Q: What does GGA-PBEsol give for B1 Ga1 In3 Sb5 (R3m)?
A: The cell volume (hexagonal axes, Z = 3) is 899.3 Å³.

Task: estimate the r2SCAN+rVV10 result for the cesium nickel ruthenium arsenide Cs₃Ni₂Ru₄As₆ (Immm).
Answer: unit-cell volume (30 atoms) 690.3 Å³

Task: estimate the PET-OMat-S (machine-learned potential) result for H3 Mg3 N1 (Pm3̄m).
Answer: volume of the unit cell (Z = 1) 75.17 Å³

Q: What does PET-OMat-S (machine-learned potential) give for Rb1 Sb1 Te2 (R3̄m)?
A: The volume of the unit cell (hexagonal axes, 12 atoms) is 461.2 Å³.

Task: estimate the MACE-MPA-0 (machine-learned potential) result for Co1 Ge1 Pt5 Si2 (Pm).
Answer: unit cell volume 130.9 Å³ and number of atoms in the cell 9

Task: estimate the HSE result for the iron nickel telluride Fe₂NiTe₃ (R3̄c).
Answer: cell volume (hexagonal axes) 644.4 Å³ and number of atoms in the cell 36

Task: estimate the optB88-vdW result for the scandium sulfide Sc₆S₅ (C2/m).
Answer: cell volume (22 atoms) 408.7 Å³

Task: estimate the r²SCAN result for the cesium rubidium palladium selenide CsRbPdSe₂ (Imm2).
Answer: unit-cell volume (10 atoms) 312.9 Å³

Q: What does r²SCAN give for the platinum gallium boride Pt₂GaB₂ (Cmmm)?
A: The conventional cell volume (10 atoms) is 126.7 Å³.

Q: What does MACE-MPA-0 (machine-learned potential) give for Li2TaAsO6 (R3)?
A: The unit-cell volume (hexagonal axes, 30 atoms) is 298.7 Å³ and the volume per atom is 9.955 Å³.

Task: estimate the EAM (force field) result for intermetallic Mo₃Ag₄Cu (P2/m) (remark: doubtful: it relaxed to a cell whose proportions differ from the given one's by over 8%).
Answer: volume of the unit cell 134.6 Å³ and number of atoms in the cell 8

Task: estimate the r2SCAN+D3(BJ) result for As2 Cu1 O6 (P1̄).
Answer: volume of the conventional unit cell 120.8 Å³ and number of formula units Z 1

Task: estimate the PET-OMat-S (machine-learned potential) result for intermetallic MnFe₂Ni₂Ir₇ (Cmm2).
Answer: cell volume V 639.8 Å³, number of atoms in the cell 48 and volume per atom 13.33 Å³

Task: estimate the PET-OMAD-S (machine-learned potential) result for Br1 Cl2 K3 (I4/mmm).
Answer: unit cell volume 385.1 Å³, number of atoms in the cell 12 and volume per atom 32.09 Å³

Q: What does r²SCAN give for intermetallic Pd₂Ag₃ (R3̄m)?
A: The unit cell volume (hexagonal axes) is 242.9 Å³ and the number of formula units Z is 3.

Q: What does GGA-PBEsol give for Ba2 H2 Se1 (I4/mmm)?
A: The unit cell volume is 233.0 Å³, the number of formula units Z is 2 and the volume per atom is 23.30 Å³.

Task: estimate the r²SCAN result for the calcium gold phosphide CaAuP (P6₃/mmc).
Answer: volume of the conventional unit cell 125.0 Å³ and number of formula units Z 2

Q: What does MACE-MPA-0 (machine-learned potential) give for CuInSn (P4/nmm)?
A: The cell volume (6 atoms) is 135.4 Å³.

Q: What does rev-vdW-DF2 give for the zirconium titanium tin sulfide ZrTiSnS₆ (P1)?
A: The unit cell volume (9 atoms) is 196.9 Å³.

Task: estimate the PET-MAD-S 1.6+D3(BJ) (machine-learned potential) result for GeSSe (P3m1).
Answer: volume of the unit cell (3 atoms) 63.63 Å³ and volume per atom 21.21 Å³

Q: What does r²SCAN give for Lu1 Sb1 Te1 Y1 (C2/m)?
A: The volume of the unit cell (Z = 4) is 459.7 Å³.

Q: What does PET-OMat-S (machine-learned potential) give for Ti2TaNbSi8 (Pm)?
A: The unit-cell volume is 176.7 Å³, the number of formula units Z is 1 and the volume per atom is 14.72 Å³.

Q: What does r2SCAN+rVV10 give for strontium chlorite (Ccce)?
A: The unit-cell volume (28 atoms) is 430.6 Å³ and the volume per atom is 15.38 Å³.

Q: What does HSE give for Sc4IrAg2Zn (R-3m)?
A: The conventional cell volume (hexagonal axes) is 453.0 Å³, the number of formula units Z is 3 and the volume per atom is 18.88 Å³.

Q: What does vdW-DF3-opt2 give for alpha-quartz-type gallium orthoarsenate (P3₁21)?
A: The cell volume (18 atoms) is 246.2 Å³.

Task: estimate the PET-OMAD-S (machine-learned potential) result for CdZnTe2 (P3m1).
Answer: cell volume V 124.3 Å³ and number of atoms in the cell 4

Q: What does GGA-PBEsol give for intermetallic MnFe (P4/nmm)?
A: The cell volume V is 43.35 Å³ and the number of atoms in the cell is 4.

Task: estimate the r²SCAN result for Rh2PtCuAl4 (R-3m).
Answer: volume of the unit cell (hexagonal axes, Z = 3) 322.5 Å³

Task: estimate the TM result for the strontium zirconium lead oxide Sr₂ZrPbO₆ (Pmma).
Answer: unit-cell volume (20 atoms) 288.6 Å³ and volume per atom 14.43 Å³

Task: estimate the HSE06+D3 result for monoclinic tungsten(VI) oxide (P2₁/c).
Answer: cell volume (Z = 8) 418.6 Å³

Task: estimate the r²SCAN result for the strontium gold phosphide Sr₂AuP (Fm3̄m).
Answer: volume of the conventional unit cell (16 atoms) 423.8 Å³

Q: What does MACE-MPA-0+D3(BJ) (machine-learned potential) give for the potassium niobium sulfide KNbS₃ (R3m)?
A: The volume of the unit cell (hexagonal axes, 15 atoms) is 348.1 Å³.